First-principles data

* rhombohedral ZnNiFe4O8 (space group R3m): r2SCAN+U 3d-projected electron count per Zn site in the occupied bands 9.9, occupied Zn 3d band center relative to the valence band maximum -4.63 eV, 3d-projected electron count per Ni site in the occupied bands 8.2, occupied Ni 3d band center relative to the valence band maximum -2.54 eV, 3d-projected electron count per Fe site in the occupied bands 5.7, occupied Fe 3d band center relative to the valence band maximum -5.94 eV